When the (210) VNbP surface in Pnma, No. 62 (P-terminated, with Nb beneath) is calculated with DFT (r2SCAN), the outward shift δz of outer P atoms with respect to mid-slab is 0.02 Å.

When the (111) surface of La2AlSb4 in P-4m2 (ending in half a plane of Al over La) is calculated with r²SCAN+rVV10, the outward shift δz of outer Al atoms with respect to mid-slab is -2.80 Å.

When the (001) SnSrBa surface in Pnma, No. 62 (Ba-terminated, with Sn beneath) is calculated with DFT (r2SCAN), the outward shift δz of outer Ba atoms with respect to mid-slab is -0.08 Å.

We ran DFT (r2SCAN) on the (103) C11b PdTi2 surface (PdTi2-terminated, with PdTi2 beneath) and found that its outward shift δz of outer Ti atoms with respect to mid-slab is -0.01 Å and its outward shift δz of outer Pd atoms with respect to mid-slab is -0.18 Å.

When the (110) Cu3Au-type Pt3Ti surface (terminated by half a layer of TiPt, with 2 Pt beneath) is calculated with DFT (r2SCAN), the outward shift δz of outer Ti atoms with respect to mid-slab is -0.28 Å and the outward shift δz of outer Pt atoms with respect to mid-slab is -0.12 Å.

We ran DFT (r2SCAN) on the (110) PdAg2F6 surface in P42/mnm, No. 136 (F-terminated, with 2 F beneath) and found that its outward shift δz of outer F atoms with respect to mid-slab is 0.00 Å.

When the (201) VTi3C4 surface in Cmmm, No. 65 (VTi3C4-terminated, with VTi3C4 beneath) is calculated with DFT (r2SCAN), the outward shift δz of outer C atoms with respect to mid-slab is 0.02 Å, the outward shift δz of outer Ti atoms with respect to mid-slab is -0.08 Å and the outward shift δz of outer V atoms with respect to mid-slab is -0.19 Å.

When the (110) MoO3 surface in Cmcm, No. 63 (O-terminated, with Mo beneath) is calculated with DFT (r2SCAN), the outward shift δz of outer O atoms with respect to mid-slab is 0.10 Å.

We ran r²SCAN+U on the (10-1) WScCa2O6 surface in P21/c, No. 14 (O-terminated, with O and O beneath) and found that its outward shift δz of outer O atoms with respect to mid-slab is -0.28 Å.

We ran DFT (r2SCAN) on the (010) Bi2O2S surface in Pnnm, No. 58 (terminated by half a layer of S, with Bi beneath) and found that its outward shift δz of outer S atoms with respect to mid-slab is -0.32 Å.

We ran DFT (r2SCAN) on the (112) Al2Fe8Si surface in C2/m, No. 12 (Al2Fe8Si-terminated, with Al2Fe8Si beneath) and found that its outward shift δz of outer Al atoms with respect to mid-slab is 0.11 Å and its outward shift δz of outer Si atoms with respect to mid-slab is 0.00 Å.

When the (111) Fe3Ge surface in Pm-3m, No. 221 (Fe3Ge-terminated, with Fe3Ge beneath) is calculated with DFT (r2SCAN), the outward shift δz of outer Ge atoms with respect to mid-slab is 0.23 Å and the outward shift δz of outer Fe atoms with respect to mid-slab is -0.07 Å.